CsNiP3O9 [No. 146]
functional: r²SCAN+U
electron band mass: 27.00 m0

BaSrMgSi2O7 [No. 4], aluminum substitutional on magnesium
functional: hybrid DFT (HSE06)
(+/-) charge transition level above the VBM: 6.06 eV
(+/-) charge transition level below the CBM: 0.24 eV

RbK3Po2 [No. 115]
functional: HLE17
remark: doubtful
hole effective mass (harmonic mean over directions): 3.546 m0

Cu2ZnSiSSe3(010) slab [No. 8], d_slab = 11.5 Å
functional: DFT (r2SCAN)
calculated minimum vertical band gap: 1.506 eV